DFT-HSE06 run on non-crystalline Nb28.57O71.43, interstitial H atom (remark: this method missed its lab check; a learned potential made the glass; only 3 of 6 sites gave a value) finished: σ[ε_vert(0→+1) − E_VBM] over sites = 0.02 eV